Calculated properties

formula; symmetry; theory; result
Al1 Ga2 N4 Sc1; P2/m; PET-OMAD-S (machine-learned potential); "lowest zone-center optical phonon frequency (negative if imaginary) 140.9 cm^-1; α_V/3 (300 K) 10.91 ×10⁻⁶ K⁻¹; macroscopic Grüneisen parameter at 300 K 2.159; heat capacity at 300 K under constant pressure 155.76 J/(mol K); entropy (298.15 K) 136.48 J/(mol K)"
Ba2 Ca1 S3; P-3m1; GGA-PBEsol; "lowest zone-center optical phonon frequency (negative if imaginary) 68.82 cm^-1; α_V/3 (300 K) 13.29 ×10⁻⁶ K⁻¹; linear thermal expansion coefficient perpendicular to the c axis at 300 K 13.54 ×10⁻⁶ K⁻¹; α_c at 300 K 12.79 ×10⁻⁶ K⁻¹; macroscopic Grüneisen parameter at 300 K 1.442; heat capacity at 300 K under constant pressure 145.14 J/(mol K)"